Calculated properties

Within r2SCAN+rVV10, IrP3O9 (P-6c2) is found to have a net magnetization of 0.00 μ_B/atom.
Within r2SCAN meta-GGA, Co2Pd2Cu (#107) is found to have a net magnetization of 0.83 μ_B/atom.
monoclinic yttrium oxytungstate was studied in r2SCAN+rVV10, where its net magnetization equals 0.00 μ_B/atom.
Within r2SCAN meta-GGA, Mn5Fe2H13 (#163) is found to have a net magnetization of 0.00 μ_B/atom.
Within r2SCAN meta-GGA, Sb3Te2 (#166) is found to have a net magnetization of 0.00 μ_B/atom.
U3O8 (uranous-uranic oxide) (#65) was studied in r2SCAN+U, where its net magnetization equals 0.00 μ_B/atom.
Within BEEF-vdW, LaMoO4 (#88) is found to have a net magnetization of 0.17 μ_B/atom.
Cr2IrB2 (#71) was studied in r2SCAN meta-GGA, where its net magnetization equals 0.00 μ_B/atom.